r2SCAN run on amorphous HfO2, Zr on Hf's site, mean over sites (remark: the same calculation in HSE06 failed its lab check; a learned potential made the glass) finished: (+1/0) level relative to the valence band maximum = 0.26 eV, (0/-1) level relative to the valence band maximum = 4.14 eV
r2SCAN with HSE06 band edges run on AgPO3 (No. 14), Ag-site Sr (Sr_Ag) finished: (+1/-1) level relative to the valence band maximum = 2.95 eV, (+1/-1) level's depth below the conduction band minimum = 0.88 eV
HSE06 run on Bi2WO4(TeO3)2 (C2/c), N on O's site, site 8f at 0.22 -0.0 0.45 finished: (+3/+2) level relative to the valence band maximum = 0.54 eV, (+3/+2) level's depth below the conduction band minimum = 3.37 eV
HSE06 run on spinel MgSc2Se4 (Fd-3m), Sc on Mg's site finished: (+1/0) level relative to the valence band maximum = 2.00 eV, (+1/0) level's depth below the conduction band minimum = 0.03 eV
r2SCAN+rVV10 with HSE06 band edges run on Zn3BeTe4 (No. 215), Te-site F (F_Te) finished: (+1/-1) level relative to the valence band maximum = 1.24 eV, (+1/-1) level's depth below the conduction band minimum = 1.54 eV, (-1/-2) level relative to the valence band maximum = 2.07 eV, (-1/-2) level's depth below the conduction band minimum = 0.71 eV, (-2/-3) level relative to the valence band maximum = 2.55 eV, (-2/-3) level's depth below the conduction band minimum = 0.22 eV
r2SCAN with HSE06 band edges run on Hf2ON2 (P1), Fe on Hf's site, site 1a at 0.04 0.25 0.78 (remark: further charges may be stable) finished: (+1/0) level relative to the valence band maximum = 0.47 eV, (+1/0) level's depth below the conduction band minimum = 2.69 eV, (0/-1) level relative to the valence band maximum = 1.10 eV, (0/-1) level's depth below the conduction band minimum = 2.06 eV, (-1/-2) level relative to the valence band maximum = 1.87 eV, (-1/-2) level's depth below the conduction band minimum = 1.29 eV
HSE06 run on baryte (BaSO4), Ba-site Sm (Sm_Ba) (remark: 4f levels left out) finished: (+1/-1) level relative to the valence band maximum = 5.08 eV, (+1/-1) level's depth below the conduction band minimum = 3.04 eV, (-1/-3) level relative to the valence band maximum = 6.04 eV, (-1/-3) level's depth below the conduction band minimum = 2.08 eV
PBE0 run on baddeleyite (ZrO2), complex formed by O-site Cl and an O interstitial (Cl_O–O_i) (remark: Cl_O–O_i(+5) has rearranged away from the named sites; the host may rearrange around Cl_O–O_i(+5); Cl_O–O_i(+5) may not be converged; Cl_O–O_i(+3) has rearranged away from the named sites) finished: (+5/+3) level relative to the valence band maximum = 0.73 eV